Q: What does r2SCAN+rVV10 give for I4/mcm Hf2Ge(112) on Fm-3m Ag(111)?
A: The work of separation W_sep is 2.23 J/m², the shortest nearest-neighbor distance across the interface is 2.62 Å and the V_CPD is -0.813 eV.